formula & symmetry & system & method & remark & result & experimental value \\
\hline
La1 Nb3 O6 & Cm & - & G0W0 with the Bethe-Salpeter equation (from r2SCAN) & estimated for the indirect exciton, with the direct one at 2.22 eV & calculated optical gap by G0W0 and the Bethe-Salpeter equation 1.91 eV & - \\
Cs2 O6 Te1 Th1 & P$\bar{3}$m1 & - & HSE06 & - & calculated least direct gap 3.73 eV & - \\
Cu1 Fe3 Na2 O8 & Pm & - & r2SCAN & - & density 4.22 g/cm³; energy above competing phases 43 meV/atom; cohesive energy 4.48 eV/atom & - \\
KCaF$_{3}$ (potassium calcium fluoride) & Cmcm & - & r2SCAN & - & energy of formation -3.69 eV/atom & - \\
Hg1 O4 Si2 & R$\bar{3}$m & - & r2SCAN & - & least vertical distance from the holes' band to the next, near its edge 3.00 eV; electrons' least distance to the next band, among the states near their edge 1.64 eV & - \\
Fe2 Si2 Th1 & I4/mmm & element: Fe & r2SCAN, calibrated & - & isomer shift of ⁵⁷Fe 0.19 mm/s & - \\
A15 V$_{3}$Ge & - & - & PET-OMAD-S (machine-learned potential) & - & bulk modulus 174 GPa & bulk modulus 176.7 GPa (A15, 4 K, adiabatic) \\
Ru2 Te1 Y2 & P6$_{3}$/mmc & - & r2SCAN & - & density 6.89 g/cm³; energy above competing phases 60 meV/atom; cohesive energy 5.39 eV/atom; states at Fermi level 0.57 per eV per atom & - \\
LuInGaAlO6 & Cm & -1.2% uniaxial strain along [010] & PBE & - & hole mass (harmonic mean over directions) 2.442 m_e; energy relative to the unstrained cell 1.109 meV/atom; uniaxial stress, positive in tension -2.242 GPa & - \\
ordered SnS$_{0.25}$Se$_{0.5}$Te$_{0.25}$ & Pm & freestanding sheet, 1L & rev-vdW-DF2 & - & cleavage energy 0.46 J/m2 & - \\
Tl2In2Te3 & R-3m & no spin & r2SCAN+rVV10 & - & energy of formation -0.36 eV/atom & - \\
Co1 Sb2 Sc2 & Pn$\bar{3}$m & - & r2SCAN & - & net moment 0.00 μB/atom & - \\
CrAsTe3 & C2/m & - & r2SCAN+rVV10 & - & net moment 0.00 μB/atom & - \\
O9 Po3 W1 & P6$_{3}$ & - & r2SCAN+rVV10 & - & net moment 0.00 μB/atom & - \\
B5 Co2 Cr1 Fe2 & P2$_{1}$/m & - & r2SCAN & the magnetic order is undecided & largest atomic moment 2.17 μB & - \\
K2HI2O6Cl & Pca21 & - & r2SCAN & - & volume 17.7 Å³/atom & - \\
ordered Hf$_{0.5}$Zr$_{0.5}$O & P$\bar{6}$ & - & r2SCAN & - & bulk modulus 218 GPa & - \\
CdCl2-type cobalt chloride & R$\bar{3}$m & transition: Néel & r2SCAN+rVV10 fit to orders, Monte Carlo & - & Néel temperature by the fit to orders 36 K & Néel temperature 25 K (hexagonal layered) \\
Br2 Ca1 I1 Na1 & Cmcm & - & r2SCAN+rVV10 & - & energy above competing phases 33 meV/atom & - \\
B2 ScAg & - & - & SCAN & - & density of states within about 0.2 eV of the Fermi level 0.667 states/eV per atom; mean Fermi velocity 5.678 10⁵ m/s; elastic constant C11 138.1 GPa; elastic constant C12 79.96 GPa; elastic constant C44 57.22 GPa & - \\
Cl8 K3 Mo2 O2 & Fmmm & - & r2SCAN+U+rVV10 & - & volume 26.4 Å³/atom & - \\
Nowotny–Juza lithium zinc arsenide & - & - & HSE06 & - & calculated least direct gap 1.60 eV & band gap 1.51 eV \\
CaGe$_{2}$ (calcium digermanide) & R$\bar{3}$m & with the lattice vectors of CaSi$_{2}$ & PBEsol & doubtful & Drude plasma energy (in the basal plane) 2.077 eV & - \\
KAuI$_{4}$ (potassium tetraiodoaurate) & I4/mcm & - & HSE06 & - & calculated band gap 1.13 eV & - \\